Simulation summary

Calculations on GeIn2Se (I-42d, no. 122) with r²SCAN+rVV10 yield a bulk modulus of 51 GPa.